First-principles data

derived from AMSET without the carriers' screening of phonons (r2SCAN's bands fitted to HSE06's, with spin-orbit coupling), and from the phonons' Boltzmann equation (r2SCAN+rVV10) predicts that Cd3Te2S (space group P3m1) has a peak n-type ZT at 900 K with the lattice thermal conductivity scaled from 300 K of 0.42.